First-principles data

With PBEsol+DMFT, we obtain for tetragonal Rh-In compound RhIn2 (space group I4/mcm, No. 140) a coefficient of the T-linear term in the electronic heat capacity of 3.750 mJ/(mol K²). Calculations on trigonal manganese nitride Mn6N (space group P-31m, No. 162) (biaxially strained by +1.6% in the (0001) plane) with PBEsol+DMFT yield a coefficient of the T-linear term in the electronic heat capacity of 30.744 mJ/(mol K²). Calculations on NbGa (space group I41/amd) with PBEsol+DMFT yield a coefficient of the T-linear term in the electronic heat capacity of 1.318 mJ/(mol K²). Calculations on tetragonal Ag-Co-Ni-Al compound Ag2CoNiAl4 (space group P4mm, No. 99) with PBEsol+DMFT yield a coefficient of the T-linear term in the electronic heat capacity of 14.312 mJ/(mol K²).